SrHCl (space group P4/nmm) was studied in HSE06, where its computed band gap equals 5.05 eV.
Within r2SCAN, RBBF (space group R32, No. 155) is found to have a bulk over shear modulus of 1.42, a longitudinal sound speed of 6.06 km/s, a transverse sound speed of 3.65 km/s, a mean sound speed of 4.04 km/s, a Debye temperature of 518 K and a minimum lattice thermal conductivity of 1.4 W/(m K).
Within r2SCAN, PbBiVO5 (space group C2/m) is found to have a field gradient Vzz (Pb) of -19.6 ×10²¹ V/m², a field gradient's asymmetry (Pb) of 0.02, a field gradient Vzz (Bi) of -59.0 ×10²¹ V/m², a field gradient's asymmetry (Bi) of 0.36, a quadrupole coupling size (Bi) of 602 MHz and a highest NQR line (Bi) of 99.2 MHz.
CuC4N2H4Cl2 (space group C2/m, No. 12) was studied in vdW-DF2, where its lowest optical phonon at the zone centre (negative if imaginary) equals 90.34 cm⁻¹.
pyrochlore Hg2Nb2O7 was studied in r2SCAN+rVV10, where its net magnetic moment equals 0.00 μB/atom.
Within r2SCAN+rVV10 with HSE06 band edges, Ag (001) bonded to CaMoO4 (001) is found to have an electron barrier of 0.51 eV.
Electrons in BaCu2Se2 (space group I4/mmm) was studied in r2SCAN with spin–orbit coupling (remark: The undoped crystal's own electrons and holes change the coefficient by 10 μV/K or more up to 10¹⁸ per cm³ at 600 K and up to 10¹⁹ at 900 K, and the second set's often at heavier doping and lower temperature too. Those values hang on the gap, and on giving electrons and holes the same relaxation time. r2SCAN usually makes a gap too narrow. HSE06 gives these bands a gap of 1.16 eV), where its Seebeck coefficient at 600 K (doping 1e+18 per cm³) equals -505 μV/K, its Seebeck coefficient at 600 K (doping 1e+19 per cm³) equals -328 μV/K, its Seebeck coefficient at 600 K (doping 1e+20 per cm³) equals -150 μV/K and its Seebeck coefficient at 600 K (doping 1e+21 per cm³) equals -45 μV/K.
In3Sn2Bi intermetallic (space group P2_1/m, No. 11) was studied in r2SCAN, where its volume equals 28.1 Å³/atom.
amorphous Hf64Zr36 oxide was studied in r2SCAN (remark: a learned potential made the glass), where its static dielectric constant equals 21.071.
the magnesium scandium gallium sulfide MgScGaS4 (space group Pnma, No. 62) was studied in r2SCAN, where its mean longitudinal polar phonon equals 46 meV.
Within r2SCAN+rVV10, a half-Heusler NbFeSb (110)/cubic ZnSe (110) junction is found to have a work of separation of 1.92 J/m², a shortest distance across of 2.41 Å and an interface dipole of 0.34 eV.
Within LDA, the cesium rubidium lead bromide CsRbPb2Br6 (space group P4/mmm, No. 123) (remark: doubtful: it includes the strain energy of another functional's geometry) is found to have a formation energy of -1.46 eV/atom.